crystal, symmetry, system, theory, remark, result
LiCu2O3, Pmmn, -, DFT-r2SCAN, -, E_above_hull 28 meV per atom; cohesive energy per atom 4.06 eV/atom; density of states at the Fermi level 0.29 per eV per atom; bare Sommerfeld coefficient 4.02 mJ/(mol K²); ρ_calc 5.22 g/cm³
VCrNi8, P4/m, -, PBEsol+DMFT, -, electronic specific heat coefficient 41.13 mJ/(mol K²)
HfMoAl, Amm2, -, DFT-r2SCAN, -, E_above_hull 11 meV per atom; cohesive energy per atom 5.55 eV/atom; density of states at the Fermi level 0.77 per eV per atom; bare Sommerfeld coefficient 5.46 mJ/(mol K²); ρ_calc 9.53 g/cm³; formation energy with SOC -0.355 eV/atom
Sc2Al, P6_3/mmc, -, DFT-r2SCAN, -, V(300 K) 21.53 Å^3/atom; density ρ at T = 300 K 3.01 g/cm³; static-lattice bulk modulus 73 GPa; inverse compressibility at 0 K 72 GPa; inverse compressibility at 300 K 71 GPa; constant-pressure heat capacity at 300 K 72.0 J/(mol K)
CeY4N5, I4/m, -, DFT-r2SCAN, -, E_above_hull 9 meV per atom; cohesive energy per atom 6.34 eV/atom; density of states at the Fermi level 0.49 per eV per atom; bare Sommerfeld coefficient 11.6 mJ/(mol K²); ρ_calc 6.28 g/cm³
La3Ge4, Cmcm, -, DFT-r2SCAN, -, E_above_hull 29 meV per atom; cohesive energy per atom 4.76 eV/atom; density of states at the Fermi level 0.42 per eV per atom; bare Sommerfeld coefficient 6.93 mJ/(mol K²); ρ_calc 6.49 g/cm³
Sr2LuNbO6, P2_1/c, -, DFT-r2SCAN, -, heat capacity Cv at 50 K 42 J/(mol K); heat capacity Cv at 100 K 102 J/(mol K); heat capacity Cv at 200 K 172 J/(mol K); heat capacity Cv at 298 K 204 J/(mol K); heat capacity Cv at 600 K 236 J/(mol K); heat capacity Cv at 1000 K 244 J/(mol K)
Y2Co2In, Immm, -, PBEsol+DMFT, -, electronic specific heat coefficient 17.300 mJ/(mol K²)
NiCu, P-6m2, -, DFT-r2SCAN, -, E_above_hull 56 meV per atom; cohesive energy per atom 4.22 eV/atom; density of states at the Fermi level 0.58 per eV per atom; bare Sommerfeld coefficient 2.74 mJ/(mol K²); ρ_calc 9.31 g/cm³
melt-quenched amorphous In10Ge8As50Se32, -, -, r2SCAN+rVV10, a learned potential made the glass, phonon entropy Sph (T = 300 K) 4.77 k_B per atom; zero-point vibrational energy (ZPVE) 26.9 meV per atom
Sc6Cu5Ag, Cmmm, -, DFT-r2SCAN, -, E_above_hull 10 meV per atom; cohesive energy per atom 4.13 eV/atom; density of states at the Fermi level 0.64 per eV per atom; bare Sommerfeld coefficient 18.0 mJ/(mol K²); ρ_calc 5.51 g/cm³
Ba5Ge4, C2/m, -, DFT-r2SCAN, -, E_above_hull 34 meV per atom; cohesive energy per atom 3.51 eV/atom; density of states at the Fermi level 0.19 per eV per atom; bare Sommerfeld coefficient 4.05 mJ/(mol K²); ρ_calc 5.17 g/cm³
IrCu2Ni, I4/mmm, "biaxially strained by -2.4% in the (100) plane, cell otherwise fixed", PBEsol+DMFT, -, electronic specific heat coefficient 20.464 mJ/(mol K²)
CaLaGa3S7, P2_1, -, DFT-r2SCAN, -, heat capacity Cv at 50 K 80 J/(mol K); heat capacity Cv at 100 K 163 J/(mol K); heat capacity Cv at 200 K 242 J/(mol K); heat capacity Cv at 298 K 270 J/(mol K); heat capacity Cv at 600 K 292 J/(mol K); heat capacity Cv at 1000 K 296 J/(mol K)
Ba2SrCaS4, P2/m, -, r2SCAN+rVV10, -, vib. entropy (50 K) 29.6 J/(mol K); vib. entropy (100 K) 96.8 J/(mol K); vib. entropy (200 K) 207.2 J/(mol K); vib. entropy (298 K) 280.8 J/(mol K); vib. entropy (600 K) 416.0 J/(mol K); vib. entropy (1000 K) 517.6 J/(mol K)
dipotassium hexafluororhenate (K2ReF6), P-3m1, -, DFT-r2SCAN, -, vib. entropy (50 K) 34.2 J/(mol K); vib. entropy (100 K) 98.1 J/(mol K); vib. entropy (200 K) 200.7 J/(mol K); vib. entropy (298 K) 274.5 J/(mol K); vib. entropy (600 K) 418.5 J/(mol K); vib. entropy (1000 K) 530.1 J/(mol K)